DFT results

compound  symmetry  case  theory  remark  result
Co3O2F4  P2_1/c, #14  evaluated at temperature T = 300 K  r²SCAN+U  -  frequency below which phonons contribute 50% of κ_L 87 1/cm; frequency below which phonons contribute 90% of κ_L 213 1/cm
Sr3Te2S  I4/mmm, #139  sulfur self-interstitial (S_i)  DD-RSH-CAM  further charges may be stable  (0/-2) thermodynamic transition level above the valence band edge 2.44 eV; (0/-2) thermodynamic transition level below the conduction band edge 0.59 eV
SrIr2SiAs  I4mm, #107  -  r2SCAN  -  spectral reflectance R(λ) at 450 nm 39 %; spectral reflectance R(λ) at 550 nm 44 %; spectral reflectance R(λ) at 633 nm 50 %; spectral reflectance R(λ) at 650 nm 51 %
PdIn  Pm-3m, #221  uniaxial [111] strain of +1.5%  MACE-MPA-0 (machine-learned potential)  -  lowest optical phonon frequency at Γ (imaginary shown as negative) 120.0 1/cm
C10H6O6  C2/c, #15  P = 6 GPa  BEEF-vdW  -  calculated E_gap 2.11 eV
HfMo3N4  C2/m, #12  uniaxial [001] strain of -3%  vdW-DF-cx  -  mean density of states in a window of roughly ±0.2 eV centred on E_F 0.353 states/eV per atom
ZnTaN2  P4/mmm, #123  -  PBEsol  -  mean density of states in a window of roughly ±0.2 eV centred on E_F 0.202 states/eV per atom; mean Fermi velocity ⟨v_F⟩ 8.242 10⁵ m/s; G_H 129.4 GPa; modulus of elasticity (Hill average) 337.7 GPa; single-crystal elastic constant C11 462.8 GPa; single-crystal elastic constant C12 207.3 GPa
Cs2SrMg2S4  C2/m, #12  +1.6% biaxial strain in (001), no Poisson relaxation  DD-PBE0  -  calculated lowest direct bandgap 4.584 eV
La2CuAl  P2_1/m, #11  -  r2SCAN  -  density of states at the Fermi energy 0.52 per eV per atom
Ba2Co2O5  Imma, #74  -  r²SCAN+U  -  maximum local moment m_max 2.92 μ_B; magnetization 0.00 T; ferromagnetic stabilization energy relative to the lowest competing magnetic order -102 meV per magnetic atom
C10H8F2O2  P-1, #2  -  r²SCAN+rVV10  -  K_0 15 GPa
Ag2MoI4O14  C2/c  on the r2SCAN structure  r²SCANh  -  calculated E_gap 2.91 eV
Hf2Zr6Co3Au  C222, #21  -  r2SCAN  -  log-log slope of magnetic moment versus volume 9.26; B 102 GPa
NaLiPd2F6  R3  -  r2SCAN  -  average net Bader charge per Na atom 0.90 e; average net Bader charge per Li atom 0.93 e; average net Bader charge per Pd atom 1.29 e; average net Bader charge per F atom -0.74 e
La3AgO6  P2/m, #10  zirconium on the lanthanum site (Zr_La), Wyckoff 2n (0.39, 0.5, 0.23), μ_i set by the host's decomposition phases  r²SCAN with HSE06 band edges  further charges may be stable  formation energy (E_F = E_g/2) 0.98 eV
c-BN  -  beryllium–beryllium defect pair (Be_B–Be_B)  r2SCAN  a level of Be_B–Be_B(0) may be missing  (0/-1) thermodynamic transition level above the valence band edge 0.25 eV